First-principles data

formula; space group; method; result
Bi2TeS2; R3m; r2SCAN+rVV10; "electron mass (in the ab plane) 0.24 m_e; electron mass (along c) 0.82 m_e"
CdI2; P-3m1; r2SCAN+rVV10; "electron mass (in the ab plane) 0.46 m_e; electron mass (along c) 1.4 m_e"
CuLi2NaF6; R3; r2SCAN; "electron mass (in the ab plane) 21 m_e; electron mass (along c) 25 m_e"
ScK5O4; Pmmn; r2SCAN; "electron mass (along b) 0.54 m_e; electron mass (along a) 0.56 m_e; electron mass (along c) 0.59 m_e"
C6H15F4NS; P-1; r2SCAN+rVV10; "electron mass (at 9° from [1−1−1]) 7.7 m_e; electron mass (at 25° from [11−1]) 10 m_e; electron mass (at 24° from a) 35 m_e"
C12H12AgCuN3O7; P-1; r2SCAN+rVV10; electron mass (at 2° from a) 35 m_e
Ba5Ru3O12; Pnma; r2SCAN; electron mass (along b) 4.3 m_e
NbAc2NaO6; P2_1/c; r2SCAN; "electron mass (along b) 1.6 m_e; electron mass (at 23° from [101]) 2.9 m_e; electron mass (at 12° from [10−1]) 4.3 m_e"